Computed values

crystal, symmetry, method, remark, magnetic moment per formula unit [μB]
Ba₂WCrO₆, I4/mmm, r²SCAN, -, 0.00
Fe₂CoNi₅, Cmmm, r²SCAN, another spin order may be lower, 11.29
TiPtGa₂, Cmcm, r²SCAN, -, 0.49
PbSnC4N2H16I6, P1, optB86b-vdW, -, 0.00
Mn₅Cr₃Co₄Ge₄, P4̄3m, LDA, doubtful; another spin order may be lower, 9.08
Sr₂₃ScZr₄O₃₂, Cmmm, r²SCAN0, -, 0.00
BeSbBr₄, P4̄2c, r²SCAN+rVV10, -, 0.00
SrSc6Bi3, P4mm, r²SCAN, the magnetic order is undecided, 0.00